* antiperovskite Sr₃PbO (space group Pm3̄m): r²SCAN+rVV10 unit cell volume 135.8 Å³, number of atoms in the cell 5
* Cu2MnHfS4 (space group C2/m): r²SCAN+rVV10 unit cell volume 289.0 Å³, number of formula units Z 2, volume per atom 18.06 Å³
* orthorhombic Cs₂Pt₃Te₄ (space group Fmmm): PET-MAD-S 1.6 (machine-learned potential) unit-cell volume (Z = 4) 1244 Å³
* cubic RuAg (space group Pm3̄m): DFT (r2SCAN) unit cell volume (2 atoms) 30.55 Å³
* trigonal Ga₆PAs₂Sb₃ (space group P3m1): DFT (PBE) unit cell volume 316.4 Å³, number of atoms in the cell 12
* Sc2WO6 (space group P42/mnm): r²SCAN+U volume of the conventional unit cell 211.1 Å³, number of formula units Z 2, volume per atom 11.73 Å³
* tetragonal Fr₂CuCl₅ (space group P4/mmm): hybrid DFT (HSE06) cell volume V (Z = 1) 283.6 Å³
* monoclinic CrTa₄NbSi₆ (space group P2/m): r²SCAN+rVV10 unit cell volume 198.7 Å³, number of formula units Z 1
* orthorhombic perovskite YScO₃: r²SCAN+rVV10 unit cell volume 243.0 Å³, number of atoms in the cell 20
* NbRu2Al (space group Fm-3m): DFT (LDA) unit cell volume 225.9 Å³, number of atoms in the cell 16
* orthorhombic RbCaScF₆ (space group Ima2): DFT (r2SCAN) unit cell volume (36 atoms) 706.3 Å³
* monoclinic AgCuF₄ (space group P2₁/c): DFT (r2SCAN) unit-cell volume (12 atoms) 156.1 Å³
* monoclinic Zr₂Pt₂Te₃Se₅ (space group Pm): rev-vdW-DF2 conventional cell volume 300.4 Å³, number of formula units Z 1
* sarabauite (CaSb₁₀O₁₀S₆): hybrid DFT (HSE06) cell volume V 2247 Å³, number of formula units Z 4
* hexagonal TaNb₆N₇ (space group P6̄m2): MACE-MPA-0 (machine-learned potential) unit cell volume (Z = 1) 152.8 Å³
* Rh3GeBi (space group P-6m2): r²SCAN+rVV10 cell volume (Z = 1) 84.65 Å³
* tetragonal Ba₂CaSe₂F₂ (space group P4̄m2): SevenNet-0+D3(BJ) (machine-learned potential) conventional cell volume (7 atoms) 188.3 Å³
* NiAs-type AlAs (space group P63/mmc): DFT (LDA) unit cell volume 70.39 Å³, number of atoms in the cell 4
* orthorhombic GaAlAsP (space group I2₁2₁2₁): DFT (PBE) unit-cell volume 357.3 Å³, number of formula units Z 4
* PdAuAl2 (space group P-3m1): DFT (PBEsol) volume of the conventional unit cell 68.94 Å³, number of atoms in the cell 4
* tetragonal ordered Ga₀.₅Al₀.₅Sb (space group P4̄m2): MACE-MPA-0+D3(BJ) (machine-learned potential) conventional cell volume (4 atoms) 115.2 Å³
* hexagonal SiC (space group P6₃/mmc): DFT (LDA) volume of the unit cell (4 atoms) 32.68 Å³, volume per atom 8.169 Å³
* tetragonal SrCaRu₂Si₂ (space group P4mm): PET-OMAD-S (machine-learned potential) unit cell volume 124.7 Å³, number of atoms in the cell 6
* tetragonal MoMnSn₄ (space group I422): DFT (r2SCAN) cell volume V (Z = 2) 250.1 Å³, volume per atom 20.84 Å³